r2SCAN with HSE06 band edges predicts that a Hf vacancy defect (VHf) in Cu2HfSe3 (copper hafnium selenide) (space group C2/m) (growth conditions most conducive to defect formation) (remark: further charges may be stable) has a formation energy with Fermi level at valence band top (charge 0) of 2.25 eV, a formation energy with Fermi level at valence band top (charge -3) of 3.97 eV and a formation energy with Fermi level at valence band top (charge -4) of 5.68 eV.
CHGNet 0.3.0 (machine-learned potential) gives LaLuV2O8 (lanthanum lutetium vanadium oxide) (space group I-4m2) (lattice fixed to that of LuInV2O8) a lowest optical phonon at the zone centre (negative if imaginary) of -106.3 cm⁻¹.
r2SCAN gives intermetallic MgPdAg (space group Cm) an absorption of a small sphere in water (400 to 700 nm) of 28 μm²/μm³ and an absorption of a small sphere in water (700 to 1350 nm) of 3.6 μm²/μm³.
r2SCAN gives RbCN3O6 (space group P21/c) an electron mass (along b) of 11 m_e and an electron mass (at 11° from a) of 23 m_e.
r2SCAN with HSE06 band edges predicts that Cl incorporated on the O sublattice (ClO) in Mg5ZnO6 (magnesium zinc oxide) (space group C2/m) (Wyckoff 8j, x = 0.25, y = 0.17, z = 0.25) has a transition level above valence band (+1/0) of 5.46 eV and a transition level below conduction band (+1/0) of 0.04 eV.
HSE06 gives S on O's site next to Si on Ga's site in beta-Ga2O3 (space group C2/m) (remark: S_O–Si_Ga(+5) has rearranged away from the named sites; S_O–Si_Ga(+5) may not be converged; the host may rearrange around S_O–Si_Ga(+5)) a metastable transition level above valence band (+5/+4) of 1.61 eV and a metastable transition level below conduction band (+5/+4) of 2.58 eV.
r2SCAN gives the (001) surface of SmAu2Al2 (space group P4/nmm) (ending in Sm over Au) a work function of 2.61 eV.
r2SCAN predicts that Rb2CaMgAs2 (rubidium calcium magnesium arsenide) (space group P-4m2) has a volume of 31.7 Å³ per atom.
r2SCAN predicts that Na2Nb2S3Se (space group P3m1) has an energy above hull of 7 meV/atom, a cohesive energy of 4.67 eV/atom and a density of 4.57 g/cm³.
r2SCAN gives HfAgAuZn (space group F-43m) a nearest neighbours (Ag–Au) of 2.82 Å, a nearest neighbours (Hf–Au) of 2.82 Å and a nearest neighbours (Hf–Zn) of 2.82 Å.
r2SCAN predicts that Hf3Pt12Au (space group P4/mmm) has a states at the Fermi level of 0.52 per eV per atom.
r2SCAN+rVV10 shifted to the HSE06 gap gives C24H16N2 (space group P-1) a refractive index at 589 nm (at 38° from b) of 1.60, a refractive index at 589 nm (at 14° from a) of 2.08 and a refractive index at 589 nm (at 21° from c) of 3.95.